{"formula": "LaYCu2Hf4N8", "sg": "Amm2", "xc": "SOGGA", "cell volume V (32 atoms) [Å³]": 382.5}
{"formula": "PbNa4O4", "sg": "P-1, No. 2", "xc": "DFT-PBEsol", "volume of the unit cell [Å³]": 280.5, "number of atoms in the cell": 18}
{"formula": "Tl3AgTe2", "sg": "P21/c", "xc": "r2SCAN+rVV10", "unit cell volume (Z = 4) [Å³]": 737.0, "volume per atom [Å³]": 30.71}
{"formula": "In2Mn3Cr3", "sg": "P4/mmm, No. 123", "xc": "DFT-r2SCAN", "conventional cell volume [Å³]": 638.0, "number of formula units Z": 5}
{"formula": "Sn2AuPd3", "sg": "P-3m1, No. 164", "xc": "HISS", "volume of the conventional unit cell [Å³]": 102.3, "number of atoms in the cell": 6, "volume per atom [Å³]": 17.05}
{"formula": "Co2NiPd", "sg": "Pmm2", "xc": "EAM (force field)", "cell volume (Z = 1) [Å³]": 48.66}
{"formula": "OsGe", "sg": "P213", "xc": "SevenNet-0 (machine-learned potential)", "unit cell volume (8 atoms) [Å³]": 118.8}
{"formula": "Ge3ZrO8", "sg": "Cmmm, No. 65", "xc": "DFT-r2SCAN", "cell volume V (Z = 2) [Å³]": 237.7, "volume per atom [Å³]": 9.905}
{"formula": "AuCu3-type Pd3Y", "xc": "PET-OMat-S (machine-learned potential)", "cell volume [Å³]": 70.22, "number of formula units Z": 1, "volume per atom [Å³]": 17.56}
{"formula": "Al2Y6C", "sg": "Fm-3m, No. 225", "xc": "optB88-vdW", "volume of the conventional unit cell (Z = 4) [Å³]": 900.4}
{"formula": "FeCr2O4", "sg": "Fd-3m", "xc": "AM05", "conventional cell volume [Å³]": 563.9, "number of formula units Z": 8}
{"formula": "AgCu4Sn", "sg": "F-43m", "xc": "DFT-PBEsol", "unit cell volume (Z = 4) [Å³]": 334.7, "volume per atom [Å³]": 13.95}